formula	symmetry	functional	magnetic moment [μB per formula unit]
Cr-Fe-Ir compound CrFeIr2	Pmmm, orthorhombic	r2SCAN	0.00
thallium lead bismuth oxide (Tl2PbBi2O6)	P-3, trigonal	r²SCAN+rVV10	0.00
CaSc2O4	Cmcm	r2SCAN	0.00
Mn4N3	Cmmm	r2SCAN	0.31